According to r²SCAN+rVV10, CsK2CeBr8 in P2/m has a ΔE_hull of 29 meV per atom, a cohesive energy Ec of 3.34 eV/atom, an electronic DOS g(EF) of 0.14 per eV per atom, a Sommerfeld parameter γ from the bare DOS at EF of 4.0 mJ/(mol K²) and a ρ of 4.02 g/cm3.